Task: estimate the DFT (PBE) result for BaHfInSi2 (#65).
Answer: unit cell volume 490.3 Å³, number of formula units Z 4 and volume per atom 24.52 Å³

Task: estimate the DFT (r2SCAN) result for WTc2O6 (#136).
Answer: unit cell volume 196.6 Å³ and number of atoms in the cell 18

Task: estimate the DFT (r2SCAN) result for La6Zn2In (#71).
Answer: unit cell volume (Z = 4) 1143 Å³

Q: What does DFT-LDA give for BC8 Si?
A: The unit cell volume (16 atoms) is 283.8 Å³ and the volume per atom is 17.74 Å³.